Calculated properties

DFT (r2SCAN) run on Ti2Y2Ge2C (I4/mmm) finished: EFG tensor eigenvalue Vzz for Y = -6.03 ×10²¹ V/m², EFG asymmetry parameter η at the Y site = 0.00, EFG tensor eigenvalue Vzz for Ti = -12.0 ×10²¹ V/m², EFG asymmetry parameter η at the Ti site = 0.02, magnitude of the Ti quadrupole coupling constant = 71.5 MHz, highest Ti NQR frequency = 15.3 MHz
DFT (r2SCAN) run on Zn4MoHf (F-43m) finished: V/N = 14.7 A^3/atom
DFT (r2SCAN) run on GaNiIrCd (F-43m) (remark: without LO-TO splitting) finished: ω_max(Γ) = 203 1/cm
DFT (r2SCAN) run on Ti2Eu2O7 pyrochlore finished: effective density of states in the valence band at 300 K = 4.4e+20 per cm³, spacing between the uppermost valence band and the next one of like spin = 0.00 eV, depth of the opposite-spin valence-band top below the VBM = 0.53 eV
r2SCAN+rVV10 run on Mn3Cu2Te4 (I-42m) finished: E_f = -0.35 eV/atom
r2SCAN with HSE06 band edges run on MgAs4 (P4_12_12), Sn replacing As (SnAs), Wyckoff position 8b at (0.07, 0.68, 0.8), most favourable chemical potential limit for the defect finished: formation energy with the Fermi level at midgap = 0.62 eV
HSE06+D3 run on MnAuNbS4 (I222) finished: E_f = -0.68 eV/atom
DFT (r2SCAN) run on Mg2SrP2 (10-11) surface (P-3m1) finished: surface ionisation energy = 3.93 eV
r2SCAN+rVV10 run on NiGe(101) (Pnma) on GeF2(100) (P2_12_12_1) (remark: this method failed a lab check: work of separation) finished: work of separation = 0.83 J m⁻²
DFT (r2SCAN) run on AlInSr2O5 (Cmc2_1) finished: 44 component of the elastic stiffness tensor in Voigt notation = 60.2 GPa, 55 component of the elastic stiffness tensor in Voigt notation = 60.0 GPa, 66 component of the elastic stiffness tensor in Voigt notation = 72.1 GPa
r2SCAN+rVV10 run on MnIr(110) (P4/mmm) on CsPbBr3(100) (Pm-3m) finished: shortest interatomic distance across the interface = 2.58 Å, dipole-induced potential shift at the interface = 0.536 eV
DFT (r2SCAN) run on beta-silicon nitride, O–Mg defect pair (O_i–Mg_Si) (remark: Mg_Si–O_i(+1) can rearrange into a lower defect; Mg_Si–O_i can rearrange into a lower defect) finished: association energy for (Mg_Si–O_i)⁺ from Mg_Si⁰ + O_i⁺ (isolated defects minus complex) = 1.44 eV